Simulation summary

Task: estimate the DFT-r2SCAN result for In3Te (space group No. 166).
Answer: phonon-limited basal-plane resistivity at 300 K 25.60 micro-ohm cm, c-axis electron-phonon resistivity at 300 K 22.91 micro-ohm cm, electron-phonon interaction constant lambda 0.778 and 300 K electron mean free path 6.317 nm

Q: What does DFT-r2SCAN give for Nd3Pt7Sb4 (space group C2/m)?
A: The interband contribution to ε_2 at 0.5 eV is 44, the interband contribution to ε_2 at 0.75 eV is 34, the interband contribution to ε_2 at 1 eV is 23, the interband contribution to ε_2 at 1.25 eV is 20, the interband contribution to ε_2 at 1.5 eV is 21 and the interband contribution to ε_2 at 2 eV is 19.

Q: What does DFT-r2SCAN give for HfAuIn (space group F-43m)?
A: The E above hull is 0.0 meV/atom, the E_coh is 4.58 eV/atom, the crystal density is 12.25 g/cm³ and the formation energy E_f calculated with spin–orbit coupling (SOC) is -0.561 eV/atom.

Task: estimate the r2SCAN+rVV10 result for La4OsBr4 (space group No. 15).
Answer: La–Os nearest-neighbor distance 3.03 Å and La–Br nearest-neighbor distance 3.05 Å